Computed values

## orthorhombic IrCoSi2 in Pmn21
optB88-vdW results
density of states within about 0.2 eV of the Fermi level: 0.473 states/eV per atom

## monoclinic Ba2MgSn3 in Cm
HSE06 results
calculated band gap: 0.00 eV

## tetragonal ordered SrMg0.5Zn0.5 in P4/mmm
r2SCAN results
volume: 32.9 Å³/atom

## monoclinic Sc4SiAsS2 in P2/m
r2SCAN results
states at the Fermi level: 0.23 per eV per atom

## trigonal ordered In0.25Al0.75P in P3m1, strained +6.75% in shear between [0001] and [1-100]
PBEsol+SOC results
calculated band gap: 1.25 eV

## orthorhombic Hf2ZrVN4 in Pmm2
r2SCAN+SOC results
density of states within about 0.2 eV of the Fermi level: 0.448 states/eV per atom

## Sr2ZnGe2O7 melilite
r2SCAN results
electron mass (in the ab plane): 0.40 m_e
electron mass (along c): 0.42 m_e

## orthorhombic potassium oxopentachlororhenate(V) in Pnma
r2SCAN+rVV10 results
shear modulus: 10.8 GPa
Young's modulus: 27.4 GPa
Poisson ratio: 0.27
density: 3.55 g/cm³
hydrostatic bulk modulus: 19.4 GPa
universal anisotropy index: 0.20

## orthorhombic C5H9ErN2O8 in C2221
r2SCAN+rVV10 results
distance to the next valence band: 0.02 eV

## orthorhombic Zr3Ni4Ge4 in Immm
PBEsol results
volume: 14.7 Å³/atom

## tetragonal Y2Pd2Pb in P4/mbm
r2SCAN results
calculated band gap: 0.00 eV

## monoclinic TeSe2 in C2
r2SCAN results
volume: 31.0 Å³/atom

## rhombohedral KInI3 in R3
r2SCAN+D3(BJ) results
remark: doubtful: it includes the strain energy of another functional's geometry
energy of formation: -1.23 eV/atom

## orthorhombic ZnNiVO4 in C2221
HSE06 results
sizes of the largest moments within atomic spheres (Ni): 1.69 μB
sizes of the largest moments within atomic spheres (V): 0.79 μB

## monoclinic Cs3AcU2Te6 in C2/m
r2SCAN+rVV10 shifted to the HSE06 gap results
calculated onset above band gap: 0.00 eV
onset of direct absorption at 10 per μm: 3.48 eV
direct absorption at 589 nm: 4.1 per μm
efficiency of an ideal solar cell 0.5 μm thick by direct absorption: 32.1 %

## C17H18OS2 in Iba2
r2SCAN+rVV10 results
field gradient Vzz (O): -17.3 ×10²¹ V/m²
field gradient's asymmetry (O): 0.27
quadrupole coupling size (O): 10.7 MHz
highest NQR line (O): 3.16 MHz
field gradient Vzz (S): -26.5 ×10²¹ V/m²
field gradient's asymmetry (S): 0.60

## orthorhombic RhPS in Pca21, (010) surface plane
r2SCAN+rVV10 results
surface ionization energy: 5.68 eV

## monoclinic ordered Sb2Se1.5S1.5 in P21/m, V_{Se} center, site multiplicity 2, Wyckoff letter e, coordinates 0.82 0.25 0.71
r2SCAN+rVV10 with HSE06 band edges results
remark: further charges may be stable
zero phonon line (electron capture at charge +1): 0.80 eV
relaxation energy (electron capture at charge +1): 0.75 eV
mean phonon energy (electron capture at charge +1): 11 meV
lower bound on the Huang Rhys factor (electron capture at charge +1): 70.1
classical barrier to nonradiative capture (electron capture at charge +1): 0.00 eV

## tetragonal TlNi2S2 in I4/mmm
r2SCAN results
reflectance (450 nm): 27 %
reflectance (550 nm): 36 %
reflectance (633 nm): 30 %
reflectance (650 nm): 30 %

## La4GaNTe in Cmcm
r2SCAN+rVV10 results
nearest neighbours (La–N): 2.48 Å
nearest neighbours (La–Ga): 3.16 Å
nearest neighbours (La–Te): 3.24 Å

## orthorhombic BaHf6N8 in Pmm2
r2SCAN+rVV10 results
largest atomic moment: 0.21 μB
magnetisation: 0.00 T
lead of parallel spins over the best other order: -40 meV per magnetic atom

## triclinic Ta4IrRhNi16 in P-1
r2SCAN results
remark: doubtful: the average over energy may be far from the value at the Fermi level itself, and can even change the other way
density of states within about 0.4 eV of the Fermi level: 0.978 states/eV per atom

## (NH4)2MoO4 in C2/m
r2SCAN+rVV10 results
calculated band gap: 4.86 eV

## rhombohedral La3BiO6 in R-3, electron transport
HSE06 with spin–orbit coupling results
remark: The electrons are so heavy that they may hop rather than move in bands, which the calculation assumes
Seebeck coefficient at 300 K (doping 1e+18 per cm³): -746 μV/K
Seebeck coefficient at 300 K (doping 1e+19 per cm³): -547 μV/K
Seebeck coefficient at 300 K (doping 1e+20 per cm³): -348 μV/K
Seebeck coefficient at 300 K (doping 1e+21 per cm³): -140 μV/K